First-principles data

* Ca2Nb2O7 (P21): GGA-PBEsol (remark: without LO-TO splitting) highest zone-center phonon frequency 860 cm⁻¹